formula, symmetry, method, remark, result
rock-salt RbBr, Fm-3m, PBE+SOC, -, unit cell volume (8 atoms) 345.1 Å³
Sr2AgPI2, P63/mmc, r2SCAN meta-GGA, -, volume of the unit cell 411.0 Å³; number of formula units Z 2
Rh2AgCu3, Pm, GGA-PBEsol, -, unit cell volume 78.40 Å³; number of atoms in the cell 6
orthorhombic WTiO₄, "P2₁2₁2, No. 18", SevenNet-l3i5 (machine-learned potential), -, volume of the unit cell 137.1 Å³; number of formula units Z 2
ScPS4, I-4, r²SCAN+rVV10, -, unit cell volume 277.8 Å³; number of atoms in the cell 12; volume per atom 23.15 Å³
NbVC2, R-3m, GGA-PBE, -, "volume of the unit cell (hexagonal axes, Z = 3) 121.9 Å³"
monoclinic Rb₄H₂O₂BrCl, "Pm, No. 6", HSE06 hybrid DFT, -, unit cell volume 261.1 Å³; number of formula units Z 1; volume per atom 26.11 Å³
tetragonal Fe₂Ni₃Pt, "P4/mmm, No. 123", HSE06 hybrid DFT, doubtful: it relaxed to a cell whose proportions differ from the given one's by over 8%, volume of the conventional unit cell (Z = 1) 74.39 Å³